Crystal; Space group; Case; Theory; Result
monoclinic TiAs2O7; #14; temperature: 300 K; r²SCAN; "lattice thermal conductivity along the a axis 3.3 W/(m K); phonon thermal conductivity along b 2.4 W/(m K); κ_L,c 2.7 W/(m K)"
triclinic MnVP2O8F2; #2; temperature: 600 K; r²SCAN+U; "phonon thermal conductivity 3.4 W/(m K); lattice thermal conductivity κ_l in the absence of isotopic disorder 3.4 W/(m K); lattice thermal conductivity at a grain size of 100 nm 3.0 W/(m K); lattice thermal diffusivity 1.1 mm²/s; ρc_v 3.05 MJ/(m³ K); heat-capacity-weighted relative anharmonic linewidth (% of phonon frequency) 3.9"
tetragonal BaSi2As2; #105; temperature: 300 K; r²SCAN+rVV10; "phonon thermal conductivity 2.7 W/(m K); lattice thermal conductivity κ_l in the absence of isotopic disorder 2.7 W/(m K); lattice thermal conductivity at a grain size of 100 nm 1.4 W/(m K); lattice thermal diffusivity 1.8 mm²/s; ρc_v 1.50 MJ/(m³ K); heat-capacity-weighted relative anharmonic linewidth (% of phonon frequency) 1.1"
orthorhombic CdRbCl3; #62; temperature: 300 K; r²SCAN+rVV10; "phonon thermal conductivity 0.90 W/(m K); lattice thermal conductivity κ_l in the absence of isotopic disorder 0.90 W/(m K); lattice thermal conductivity at a grain size of 100 nm 0.77 W/(m K); lattice thermal diffusivity 0.60 mm²/s; ρc_v 1.50 MJ/(m³ K); heat-capacity-weighted relative anharmonic linewidth (% of phonon frequency) 5.6"
triclinic YBO3; #2; temperature: 600 K; r²SCAN; "phonon thermal conductivity 2.0 W/(m K); lattice thermal conductivity κ_l in the absence of isotopic disorder 2.1 W/(m K); lattice thermal conductivity at a grain size of 100 nm 1.9 W/(m K); lattice thermal diffusivity 0.65 mm²/s; ρc_v 3.17 MJ/(m³ K); heat-capacity-weighted relative anharmonic linewidth (% of phonon frequency) 5.0"
monoclinic CdS2O7; #14; temperature: 300 K; r²SCAN; phonon thermal conductivity along b 0.83 W/(m K)
ordered Hf0.5Zr0.5O2; #2; temperature: 600 K; r²SCAN; "lattice thermal conductivity along the a axis 4.9 W/(m K); phonon thermal conductivity along b 5.5 W/(m K); κ_L,c 4.5 W/(m K)"
monoclinic YS2; #12; temperature: 600 K; r²SCAN; "phonon thermal conductivity 3.9 W/(m K); lattice thermal conductivity κ_l in the absence of isotopic disorder 3.9 W/(m K); lattice thermal conductivity at a grain size of 100 nm 3.0 W/(m K); lattice thermal diffusivity 2.2 mm²/s; ρc_v 1.76 MJ/(m³ K); heat-capacity-weighted relative anharmonic linewidth (% of phonon frequency) 3.1"